Computed values

orthorhombic WNbTa (space group Fmm2, No. 42) by r²SCAN+rVV10 => total spin moment 0.00 μB/formula unit
monoclinic Fe2BaSe3 (space group Pm, No. 6) by r²SCAN+rVV10 => total spin moment 0.00 μB/formula unit
orthorhombic CuPdCo6 (space group Pmm2, No. 25) by LDA (remark: another spin order may be lower) => total spin moment 9.73 μB/formula unit
trigonal HfCs2F6 (space group P-3m1, No. 164) by r²SCAN0 => total spin moment 0.00 μB/formula unit